{"formula": "magnesium niobate", "sg": "P21/c, no. 14", "xc": "r2SCAN+D3(BJ)", "remark": "doubtful: it includes the strain energy of another functional's geometry", "relative total energy (Pbcn phase taken as zero) [meV atom⁻¹]": 86.12}